DFT results

| formula | symmetry | system | method | formation energy with Fermi level at valence band top (charge +1) [eV] | formation energy with Fermi level at valence band top (charge 0) [eV] | formation energy with Fermi level at valence band top (charge -1) [eV] |
|---|---|---|---|---|---|---|
| AgMoO2(PO4) | P21/c | F on O's site, site 4e at 0.04 0.16 0.76, in the growth that favours it most | r²SCAN with HSE06 band edges | -1.80 | 0.23 | 4.48 |